Simulation summary

Crystal  Symmetry  Theory  Cell volume V (16 atoms) [Å³]
NaScPd6O8  Pm-3, no. 200  DFT (PBE)  193.7